First-principles data

Task: estimate the r2SCAN+rVV10 with HSE06 band edges result for R-3m LaSb5O12(10-14) on F-43m InP(110).
Answer: VBO (LaSb5O12 relative to InP) -2.47 eV and CBO (LaSb5O12 relative to InP) 0.850 eV